## SrCa2CuF8 in P-1
r2SCAN results
d_NN(Cu–F): 1.88 Å
d_NN(Ca–F): 2.24 Å
d_NN(Sr–F): 2.38 Å

## KYTe2 in R-3m
r2SCAN+rVV10 results
volume: 35.0 Å^3/atom

## Cu6GeNbS8 in P6_3mc, 600 K
r2SCAN results
median mean free path (MFP) of heat-conducting phonons: 47 nm
κ-weighted median phonon speed: 2.2 km/s
median phonon scattering time for heat-carrying modes: 23 ps

## Ta2VMo6 in C2/m
r2SCAN results
single-crystal elastic constant C44: 112 GPa
single-crystal elastic constant C55: 124 GPa
single-crystal elastic constant C66: 112 GPa
single-crystal elastic constant C15: -19.0 GPa
single-crystal elastic constant C25: 29.4 GPa
single-crystal elastic constant C35: -14.6 GPa

## cubic double perovskite strontium magnesium molybdenum oxide
r2SCAN results
compression modulus: 144 GPa

## lanthanum copper oxide in Cmce
r2SCAN results
max. atomic-sphere spin moment m_s: 0.50 Bohr magnetons
average spin splitting within 1 eV below the valence band maximum: 0.009 eV
average spin splitting within 1 eV above the conduction band minimum: 0.004 eV
altermagnetic stabilisation energy, min E_other − min E_AM: 0.0 meV per magnetic atom
experiment: ordered moment = 0.5 μB (for Cu, approximate value)

## La2Y2Pt3 in I2_13
r2SCAN results
Im ε_inter at ħω = 0.5 eV: 64
Im ε_inter at ħω = 0.75 eV: 60
Im ε_inter at ħω = 1 eV: 44
Im ε_inter at ħω = 1.25 eV: 31
Im ε_inter at ħω = 1.5 eV: 29
Im ε_inter at ħω = 2 eV: 15

## Ca5Ga6O14 in Cmc2_1, Ga_i defect, at the chemical potential limit most favorable to the defect
r2SCAN with HSE06 band edges results
remark: further charges may be stable
E_form at the VBM (q = +3): -6.53 eV
E_form at the VBM (q = +2): -3.24 eV
E_form at the VBM (q = +1): -0.77 eV

## Y4ZrCo5 in P4/mmm
r2SCAN results
ρλ along the worst axis: 52.9 ×10⁻¹⁶ Ω m²

## CuFeO3 in R-3
HSE06 with independent particles, at long wavelengths results
HSE06 independent-particle birefringence in the long-wavelength limit: 0.081
n(0) (HSE06, IPA): 2.77

## aluminium nitride, Si_Al–N_i complex
HSE06 results
remark: shallow levels aren't counted
highest stable charge state: 2 e

## Cs2SnW3O12 in C2
r2SCAN results
effective mass of electrons: 3.70 m0

## MnFe2F6 in P4_2/mnm
r2SCAN+U results
effective mass of electrons: 0.53 m0

## CsFe3(SeO3)2F6 in P-3m1
r2SCAN+U results
conduction-band effective mass parallel to the ab plane: 42 m0

## Nb3Te4 (10-10) (P6_3/m) on top of PrAlO3 (11-20) (R-3c), fit 2
r2SCAN+rVV10 with HSE06 band edges results
remark: this method failed a lab check: a barrier's change between two metals on one substrate; 4f levels left out
n-SBH: 1.31 eV
p-SBH: 4.13 eV

## hexagonal GST-124 in R-3m
HSE06 results
computed direct band gap: 0.60 eV
computed band gap in the presence of spin-orbit coupling: 0.17 eV
computed direct band gap with SOC: 0.17 eV